Computed values

DFT-PBEsol predicts that Hf2SSeTe2 (Pmm2) has a volume of the conventional unit cell of 329.2 Å³ and a number of atoms in the cell of 12.
DFT-PBE gives CsInTe2 (I4/mcm) a cell volume (Z = 4) of 670.2 Å³.
PET-OMAD-S (machine-learned potential) gives zircon-type YAsO4 a unit-cell volume (Z = 4) of 316.8 Å³.
DFT-r2SCAN gives Ti6Cu8O3 (P-3) a cell volume V (Z = 1) of 202.3 Å³.
vdW-DF-cx gives BiAsO4 (Cmcm) a volume of the unit cell of 349.0 Å³ and a number of atoms in the cell of 24.
GFN1-xTB (tight binding) predicts that graphite (C) (P63/mmc) has a unit cell volume of 34.02 Å³ and a number of atoms in the cell of 4.
DFT-PBEsol predicts that Ni2Si (P-62m) has a volume of the conventional unit cell of 95.93 Å³, a number of atoms in the cell of 9 and a volume per atom of 10.66 Å³.
SevenNet-l3i5 (machine-learned potential) gives Ag2Cu7Sn2Bi (P3m1) (remark: doubtful: it relaxed to a cell whose proportions differ from the given one's by over 8%) a unit cell volume of 198.3 Å³, a number of formula units Z of 1 and a volume per atom of 16.52 Å³.
DFT-r2SCAN predicts that Zn3In2N4 (P42/nmc) has a volume of the conventional unit cell of 966.2 Å³ and a number of formula units Z of 8.
PBEsol+D3 gives CsLiZnO2 (P3m1) a cell volume (5 atoms) of 71.20 Å³.
r2SCAN+rVV10 predicts that CdIn2SnN4 (Pmc21) has a unit cell volume (32 atoms) of 495.0 Å³.
r2SCAN+rVV10 predicts that KLiCo2O4 (R-3m) has a cell volume V (hexagonal axes) of 223.7 Å³ and a number of formula units Z of 3.
PBE+SOC gives α′-Ag3In (Pm-3m) a cell volume V (4 atoms) of 75.82 Å³.
PET-MAD-S 1.6 (machine-learned potential) predicts that Al3PAs2 (Cm) has a unit cell volume (12 atoms) of 265.2 Å³.
DFT-r2SCAN gives Ni5Si (Cmmm) (remark: doubtful) a unit-cell volume of 125.4 Å³, a number of formula units Z of 2 and a volume per atom of 10.45 Å³.
r2SCAN+rVV10 gives TlYbI3 (Cmcm) a cell volume V (Z = 4) of 769.2 Å³.
rev-vdW-DF2 gives Pb4SSeTe2 (Pm) a unit cell volume (8 atoms) of 253.9 Å³ and a volume per atom of 31.73 Å³.
DFT-PBEsol predicts that SrHfZn4Sb4 (P2/m) has a cell volume (Z = 1) of 230.9 Å³ and a volume per atom of 23.09 Å³.
BEEF-vdW gives ScMoSnN (P-6m2) a conventional cell volume (Z = 2) of 126.6 Å³.
DFT-r2SCAN gives AlB2-type CaSi2 a cell volume V of 60.93 Å³ and a number of atoms in the cell of 3.
SevenNet-l3i5 (machine-learned potential) predicts that PbSi2N4 (Cc) has a volume of the unit cell of 341.3 Å³, a number of formula units Z of 4 and a volume per atom of 12.19 Å³.
GAM gives NbAuAl (P-6m2) a cell volume V (Z = 1) of 51.13 Å³ and a volume per atom of 17.04 Å³.
PBE0 gives Ca3EuTi8F40 (Cm) a unit cell volume (Z = 2) of 1682 Å³ and a volume per atom of 16.17 Å³.
r2SCAN+D3(BJ) gives A15 Mo3Sn (Pm-3n) a unit cell volume (8 atoms) of 130.4 Å³.
DFT-HSE06 predicts that Rb2HgSnTe4 (I-42m) has a volume of the unit cell (16 atoms) of 605.4 Å³ and a volume per atom of 37.84 Å³.
MACE-MPA-0 (machine-learned potential) predicts that Sr2CoZnO2Te2 (P3m1) has a conventional cell volume (8 atoms) of 188.2 Å³.
DFT-HSE06 gives Sr3CaH8 (I4/mmm) a cell volume V of 379.7 Å³, a number of formula units Z of 2 and a volume per atom of 15.82 Å³.
DFT-r2SCAN predicts that BaMgPb (P4/nmm) has a cell volume V of 205.0 Å³ and a number of formula units Z of 2.
GFN1-xTB (tight binding) gives cubic VN a cell volume V (8 atoms) of 66.42 Å³.
r2SCAN+rVV10 gives Ni11IrTa6Te12 (Cm) a cell volume (60 atoms) of 1196 Å³ and a volume per atom of 19.93 Å³.
DFT-PBEsol predicts that ZrSn3O8 (Pmmm) has a unit cell volume of 148.1 Å³ and a number of atoms in the cell of 12.
DFT-PBEsol predicts that Heusler Fe2VAl has a unit-cell volume (16 atoms) of 179.4 Å³.